First-principles data

* SnHfO$_{4}$ (Pmmm, orthorhombic): SG4 cell volume (Z = 2) 147.5 Å³
* VFeCoGa (P4$_{2}$/mmc, tetragonal): MACE-MPA-0 (machine-learned potential) cell volume 94.80 Å³, number of formula units Z 2
* FeRuSi$_{2}$ (Fm$\bar{3}$m, cubic): PBE cell volume 187.5 Å³, number of formula units Z 4
* Cs$_{2}$CdSnBr$_{2}$Cl$_{4}$ (I4/mmm, tetragonal): r2SCAN cell volume (Z = 2) 668.9 Å³
* TbLuCl$_{6}$ (P$\bar{6}$, hexagonal): vdW-DF-cx cell volume (Z = 1) 182.0 Å³
* Pb3FeNb2O9 (P-3m1): PET-OMat-S (machine-learned potential) cell volume 209.3 Å³, number of atoms in the cell 15, volume per atom 13.96 Å³
* Bi$_{2}$MgO$_{4}$ (C2/m, monoclinic): r2SCAN+rVV10 cell volume 205.7 Å³, number of formula units Z 2, volume per atom 14.69 Å³
* SrTl3 (P63/mmc): r2SCAN cell volume 242.3 Å³, number of formula units Z 2, volume per atom 30.29 Å³
* Bi$_{2}$OCl$_{2}$F$_{2}$ (P$\bar{1}$, triclinic): r2SCAN+rVV10 cell volume (14 atoms) 272.6 Å³
* NaGe3P3 (Pmc21): rev-vdW-DF2 cell volume (Z = 2) 316.5 Å³
* AlBN$_{2}$ (P$\bar{3}$m1, trigonal): rVV10 cell volume 101.1 Å³, number of atoms in the cell 8
* CsSrP (P4/nmm, tetragonal): r2SCAN cell volume 234.2 Å³, number of formula units Z 2
* BAlP2 (P3m1): MS2 cell volume (4 atoms) 63.36 Å³
* MgTe$_{2}$O$_{5}$ (Pbcn, orthorhombic): r2SCANh cell volume 463.7 Å³, number of atoms in the cell 32, volume per atom 14.49 Å³
* Ba$_{2}$Sr$_{6}$Ca (C2/m, monoclinic): r2SCAN cell volume (18 atoms) 1016 Å³
* HgSe (Pmn2$_{1}$, orthorhombic): PBEsol cell volume (Z = 6) 320.5 Å³